{"formula": "KSbTe2", "sg": "R-3m", "xc": "r2SCAN", "unit cell volume (hexagonal axes) [Å³]": 430.3, "number of atoms in the cell": 12, "volume per atom [Å³]": 35.86}